Calculated properties

CoAu3Cu2Sn6 intermetallic [P-3m1] by PET-OMat-S (machine-learned potential) → cell volume V (Z = 1) 252.3 Å³
Zn2SSe [P-4m2] by SevenNet-l3i5 (machine-learned potential) → cell volume V (4 atoms) 87.66 Å³
Rh4Si3As [Pm] by r2SCAN+rVV10 → cell volume V (Z = 1) 113.1 Å³
MoW2RuCN [Imm2] by r2SCAN+SOC → cell volume V (Z = 2) 144.0 Å³, volume per atom 12.00 Å³
rubidium bismuth plutonium oxide Rb2BiPuO6 [Fm-3m] by r2SCAN+U → cell volume V (Z = 4) 653.6 Å³
Ti11B18C2 [R-3m] by DFT-r2SCAN → cell volume V (hexagonal axes, Z = 3) 811.9 Å³
RhSn [P213] by DFT-r2SCAN → cell volume V (8 atoms) 137.4 Å³
Sc3SeP2 [Immm] by MACE-MPA-0 (machine-learned potential) → cell volume V (12 atoms) 230.7 Å³
MoO3-II [P21/m] by DFT-PBEsol → cell volume V 110.7 Å³, number of atoms in the cell 8
Rb4GeWSe6 [P1] by r2SCAN+rVV10 → cell volume V (12 atoms) 406.7 Å³
uranium hafnium telluride UHfTe4 [P2/m] by r2SCAN+rVV10 → cell volume V 203.3 Å³, number of atoms in the cell 6
Zr2AsO2 [I4/mmm] by DFT-r2SCAN → cell volume V (10 atoms) 145.1 Å³
Al3N2P [P3m1] by DFT-PBEsol → cell volume V (Z = 1) 79.13 Å³
TiV2Al intermetallic [P42/mmc] by DFT-PBE → cell volume V 118.6 Å³, number of formula units Z 2
scandium nickel vanadium oxide Sc2NiVO6 [R3] by r2SCAN+rVV10 → cell volume V (hexagonal axes) 315.5 Å³, number of formula units Z 3
SrAu11Ge [C2/m] by DFT-r2SCAN → cell volume V 502.8 Å³, number of formula units Z 2
sodium gallium lead oxide NaGaPbO4 [I-4] by DFT-HSE06 → cell volume V 236.8 Å³, number of formula units Z 2, volume per atom 16.92 Å³
Ti3MoIn2 intermetallic [P4/mmm] by DFT-PBEsol → cell volume V 105.0 Å³, number of formula units Z 1
calcium rhodium germanide Ca3Rh3Ge8 [C2/m] by DFT-r2SCAN → cell volume V 520.8 Å³, number of formula units Z 2, volume per atom 18.60 Å³
Ga2Se2S [Cm] by r2SCAN+D3(BJ)-ATM → cell volume V (20 atoms) 446.9 Å³, volume per atom 22.34 Å³
Si2GeSn [Pmm2] by GFN1-xTB (tight binding) → cell volume V 98.66 Å³, number of formula units Z 1
rubidium potassium iodide Rb2KI3 [P-3m1] by DFT-HSE06 → cell volume V (Z = 1) 297.5 Å³
cesium chromium chloride Cs4Cr3Cl12 [Cm] by r2SCAN+U → cell volume V (38 atoms) 1082 Å³
lutetium niobium oxide Lu3NbO7 [Pnma] by DFT-PBEsol → cell volume V (44 atoms) 550.2 Å³
Fe2Rh2Hg5 [Fmmm] by DFT-PBE → cell volume V 1446 Å³, number of atoms in the cell 72, volume per atom 20.08 Å³
mercury sulfide HgS [P42/mnm] by PET-OMAD-S (machine-learned potential) → cell volume V (8 atoms) 212.8 Å³
PbF2 [Fm-3m] by DFT-PBEsol → cell volume V (Z = 4) 204.7 Å³
Li8ZrSnO8 [Amm2] by MACE-MPA-0 (machine-learned potential) → cell volume V 400.2 Å³, number of atoms in the cell 36
CO2 [Fm-3m] by DFT (LDA) → cell volume V (12 atoms) 83.78 Å³, volume per atom 6.982 Å³
CdZn5S4Te2 [Cm] by DFT-PBEsol → cell volume V (24 atoms) 547.7 Å³
MgHgSeTe [R3m] by BEEF-vdW → cell volume V (hexagonal axes, 12 atoms) 391.3 Å³, volume per atom 32.61 Å³
YMoO3 [Pnma] by DFT-PBEsol (remark: not the ground state; doubtful) → cell volume V 230.3 Å³, number of formula units Z 4, volume per atom 11.52 Å³